Formula & Symmetry & System & Theory & Result \\
\hline
MnNiSi2 & P21 & - & r2SCAN meta-GGA & shear modulus μ 110 GPa; tensile modulus 276 GPa; Poisson's ratio (μ) 0.25; density 6.26 g/cm^3; hydrostatic bulk modulus 185 GPa; universal anisotropy factor A$_{U}$ 0.03 \\
ilmenite-type CaSnO$_{3}$ & - & electron transport & PBEsol on HSE06 bands & ħω_max 81 meV \\
hexagonal La (0001) on top of Bi$_{2}$O$_{2}$Se (101) & - & - & r²SCAN+rVV10 & minimum interfacial distance 2.35 angstrom \\
monoclinic ZrSeTe & C2/m & - & SOGGA & D(E) averaged from about 0.2 eV below to about 0.2 eV above E$_{F}$ 0.163 states/eV per atom \\